MgZnSi$_{2}$Sb$_{4}$ (#82) was studied in N12, where its volume of the unit cell equals 450.7 Å³ and its number of formula units Z equals 2.

Na$_{2}$Sn$_{2}$O$_{3}$ (#199) was studied in r2SCAN+rVV10, where its volume of the unit cell equals 450.2 Å³, its number of formula units Z equals 4 and its volume per atom equals 16.08 Å³.

Ba2CeCu2S5 (C2/m) was studied in DFT-r2SCAN, where its volume of the unit cell equals 470.6 Å³ and its number of atoms in the cell equals 20.

Within revPBE+D3(BJ), InGa$_{2}$AlSe$_{6}$ (#146) is found to have a volume of the unit cell (hexagonal axes) of 658.3 Å³ and a number of formula units Z of 3.

Within DFT-PBEsol, BaSr3O8 (Imm2) is found to have a volume of the unit cell of 429.9 Å³ and a number of formula units Z of 2.

Within DFT-r2SCAN, In$_{2}$Au$_{4}$PBi (#139) is found to have a volume of the unit cell (Z = 2) of 356.2 Å³.

TaTiRu$_{3}$Co$_{3}$ (#99) was studied in MACE-MPA-0 (machine-learned potential), where its volume of the unit cell equals 106.5 Å³ and its number of atoms in the cell equals 8.

Within PET-OMat-S (machine-learned potential), HgSiSe (#11) (remark: doubtful: it relaxed to a cell whose proportions differ from the given one's by over 8%) is found to have a volume of the unit cell (Z = 2) of 154.7 Å³.

MgHfN$_{2}$ (#141) was studied in HSEsol, where its volume of the unit cell equals 175.2 Å³, its number of atoms in the cell equals 16 and its volume per atom equals 10.95 Å³.

GdIr$_{4}$Sn$_{2}$ (#140) was studied in DFT-PBE, where its volume of the unit cell equals 549.9 Å³, its number of atoms in the cell equals 28 and its volume per atom equals 19.64 Å³.

Within PET-OMAD-S (machine-learned potential), AlIn$_{5}$P$_{3}$As$_{3}$ (#6) is found to have a volume of the unit cell of 310.3 Å³, a number of formula units Z of 1 and a volume per atom of 25.86 Å³.

InBNP (P3m1) was studied in DFT-PBEsol, where its volume of the unit cell equals 54.83 Å³ and its number of formula units Z equals 1.

YCo$_{3}$B$_{2}$ (#191) was studied in vdW-DF3-opt2, where its volume of the unit cell (6 atoms) equals 64.26 Å³.

Within DFT-PBE, Cs$_{2}$MoO$_{4}$ (#12) is found to have a volume of the unit cell of 683.2 Å³ and a number of formula units Z of 4.

Within DFT-r2SCAN, IrPd2AgO6 (R3) is found to have a volume of the unit cell (hexagonal axes, 30 atoms) of 353.0 Å³ and a volume per atom of 11.77 Å³.

ordered CuGaS$_{0.5}$Te$_{1.5}$ (#5) was studied in PET-MAD-S 1.6 (machine-learned potential), where its volume of the unit cell (16 atoms) equals 399.1 Å³.